At the GGA-PBE level, SrW2P2 (space group P-6m2) shows a total spin moment of 0.00 μB/formula unit.